Calculated properties

1. B6 Bi5 Cs4 Sb6 (R3, no. 146): Boltzmann equation in r2SCAN mode-averaged phonon linewidth normalized by frequency at 300 K with the r2SCAN meta-GGA 3.6 %
2. Sc2SiTe (I41/amd), temperature: 300: Boltzmann equation in r2SCAN mode-averaged phonon linewidth normalized by frequency at 300 K with the r2SCAN meta-GGA 1.2 %